Calculated properties

Hg5S2Se2Te in C2/m / PET-MAD-S 1.6 (machine-learned potential) / unit cell volume 484.9 Å³ / number of formula units Z 2
cubic double perovskite Ba2NbO6Y / r2SCAN / conventional cell volume (40 atoms) 605.6 Å³
rock-salt HfN / SCAN / cell volume V 90.80 Å³ / number of atoms in the cell 8
Ca2Cl5Hf2Sn in Immm / PET-OMat-S (machine-learned potential) / conventional cell volume 488.4 Å³ / number of atoms in the cell 20 / volume per atom 24.42 Å³
Al2Cu2Se3Te in C2 / r2SCAN / unit cell volume (16 atoms) 367.7 Å³
Cd3Te4Zn in Pmm2 / r2SCAN / cell volume V 267.7 Å³ / number of formula units Z 1
Au2RuY5 in Pbam / r2SCAN / unit cell volume (Z = 2) 402.1 Å³
AlN4PZn2 in I-4 / r2SCAN / unit cell volume (Z = 2) 165.7 Å³ / volume per atom 10.36 Å³
C6H6OS4 in Cc / r2SCAN+rVV10 / unit cell volume 854.1 Å³ / number of formula units Z 4
AuCaGe in P-62m / r2SCAN / cell volume V 188.0 Å³ / number of atoms in the cell 9 / volume per atom 20.89 Å³
AlN4Sc3 in C2/m / PET-OMAD-S+D3(BJ) (machine-learned potential) / cell volume V 163.5 Å³ / number of atoms in the cell 16
LaVS4 in I41/acd / r2SCAN+rVV10 / conventional cell volume 2432 Å³ / number of atoms in the cell 96 / volume per atom 25.33 Å³
InKS2 in R-3m / PET-OMAD-S (machine-learned potential) / volume of the unit cell (hexagonal axes) 281.5 Å³ / number of formula units Z 3 / volume per atom 23.46 Å³
MgCd2SSe2 in Imm2 / PET-OMAD-S (machine-learned potential) / conventional cell volume (Z = 2) 314.3 Å³
Cr2GaMnN in Pmm2 / r2SCAN / cell volume 62.65 Å³ / number of formula units Z 1
LaY2Cu in P4/mmm / SCAN / unit-cell volume (4 atoms) 111.8 Å³
Au in Im-3m / LDA / unit cell volume 33.20 Å³ / number of atoms in the cell 2
Ta2TeSe2 in Pm / PBEsol / volume of the conventional unit cell (Z = 2) 209.1 Å³
O7Sr2V2 in Cmcm / MACE-MPA-0+D3(BJ) (machine-learned potential) / cell volume 537.2 Å³ / number of formula units Z 4
Li4Bi4Se3S in Cm / r2SCAN / volume of the conventional unit cell 641.9 Å³ / number of formula units Z 2
AsI2LuPb in P-6m2 / r2SCAN+rVV10 / cell volume V 218.0 Å³ / number of atoms in the cell 5
Ba3Cu2O5S2Sc2 in I4/mmm / BEEF-vdW / cell volume (Z = 2) 481.4 Å³
Ba11Ca7B12N24 in C2/m / r2SCAN+rVV10 / volume of the unit cell (108 atoms) 1800 Å³ / volume per atom 16.67 Å³
Br5ClCs2Pb in I4mm / PBEsol / unit cell volume (18 atoms) 631.9 Å³